Calculated properties

Ta2SrO6 [No. 155]; r2SCAN; unit cell volume (hexagonal axes, Z = 3) 369.4 Å³
C [No. 227]; PBE+D3(BJ); unit cell volume (8 atoms) 45.03 Å³
InSr2 [No. 189]; WC; unit cell volume (9 atoms) 346.3 Å³
zircon-type HfSiO4; PBEsol; unit cell volume 256.6 Å³; number of formula units Z 4
1T-PdSe2 [P-3m1]; HSE06+D3(BJ); unit cell volume 55.68 Å³; number of formula units Z 1
YPt2Si [Cmcm]; r2SCAN; unit cell volume (16 atoms) 277.1 Å³
VAlTe2O8 [No. 14]; BEEF-vdW; unit cell volume 684.0 Å³; number of atoms in the cell 48
Th2AsCl2 [R-3m]; PBE; unit cell volume (hexagonal axes, 15 atoms) 468.0 Å³
Rh5Ti3 [No. 55]; r2SCAN; unit cell volume 229.6 Å³; number of atoms in the cell 16
Ca3NiZr4(AsO4)8 [Fmm2]; B3LYP; unit cell volume 2385 Å³; number of formula units Z 4
CrNa3F7 [No. 8]; PBE+U; unit cell volume 290.4 Å³; number of formula units Z 2
NiFeNbAs [No. 131]; r²SCAN+rVV10; unit cell volume 107.8 Å³; number of formula units Z 2; volume per atom 13.47 Å³
Ti3O5F [No. 2]; r²SCAN+U; unit cell volume 195.8 Å³; number of formula units Z 2
SeSnO4 [No. 65]; PET-OMAD-S (machine-learned potential); unit cell volume (Z = 2) 143.2 Å³; volume per atom 11.93 Å³
Au8Pt4Sr [No. 139]; r2SCAN; unit cell volume (Z = 2) 482.0 Å³
LaCsSSe [No. 160]; PET-OMat-S (machine-learned potential); unit cell volume (hexagonal axes, Z = 3) 418.9 Å³
TiZrSr2O6 [No. 25]; PBE; unit cell volume 136.3 Å³; number of formula units Z 1
GaNaCs2F6 [No. 225]; GAM; unit cell volume 698.7 Å³; number of formula units Z 4
PtTa4Ti5 [No. 123]; r2SCAN; unit cell volume 170.1 Å³; number of atoms in the cell 10; volume per atom 17.01 Å³
Ga4BAs4Sb [No. 160]; r2SCAN; unit cell volume (hexagonal axes) 664.8 Å³; number of formula units Z 3; volume per atom 22.16 Å³
Al2Be3CdHg2Cu2Te10 [No. 5]; r²SCAN+rVV10; unit cell volume 1102 Å³; number of formula units Z 2
BaBO3 [P1]; LDA; unit cell volume (10 atoms) 147.1 Å³
ordered TlBr0.5Cl0.5 [No. 166]; r²SCAN+rVV10; unit cell volume (hexagonal axes) 408.1 Å³; number of atoms in the cell 12; volume per atom 34.01 Å³
AlGaAs2 [No. 156]; PBE; unit cell volume 94.63 Å³; number of formula units Z 1
Ti8CO4 [P-4m2]; r²SCAN+rVV10; unit cell volume (13 atoms) 148.7 Å³; volume per atom 11.44 Å³
Cs3KO [P63/mmc]; r2SCAN; unit cell volume 679.8 Å³; number of formula units Z 2
PbCdCs2Cl6 [No. 225]; PBEsol; unit cell volume (40 atoms) 1265 Å³
ScSF [No. 129]; r²SCAN+SOC; unit cell volume 82.44 Å³; number of atoms in the cell 6; volume per atom 13.74 Å³
Nb2ZrHfS8 [No. 12]; PET-OMAD-S (machine-learned potential); unit cell volume 485.2 Å³; number of formula units Z 2
Nb2LaKO6 [No. 123]; PBEsol; unit cell volume 129.0 Å³; number of formula units Z 1
LiZrRhPb [F-43m]; optB88-vdW; unit cell volume 289.2 Å³; number of formula units Z 4; volume per atom 18.07 Å³
Be3Co4Ta [No. 123]; r2SCAN; unit cell volume 80.00 Å³; number of formula units Z 1